crystal	functional	remark	result
P6₃/mmc WSe₂(0001) on top of P6₃mc GaN(0001)A	r2SCAN+rVV10	-	work of interfacial separation 0.608 J/m^2; minimum atom–atom distance between film and substrate 2.82 Å; dipole potential step across the interface -0.00392 eV
Rh(111) on InTaO4(010) (wolframite structure)	r2SCAN+rVV10	this method failed a lab check: a work of adhesion's change between two substrates	work of separation (WoS) 1.50 J/m^2; interfacial work of adhesion (bounded above by 2γ of the metal) 1.50 J/m^2; Young contact angle θ_Y 116 deg